Holes in InS in P-6m2 was studied in r²SCAN + SOC, where its Seebeck coefficient at 300 K and a carrier concentration of 1e+18 cm⁻³ equals 464 uV/K, its Seebeck coefficient at 300 K and a carrier concentration of 1e+19 cm⁻³ equals 270 uV/K and its Seebeck coefficient at 300 K and a carrier concentration of 1e+20 cm⁻³ equals 103 uV/K.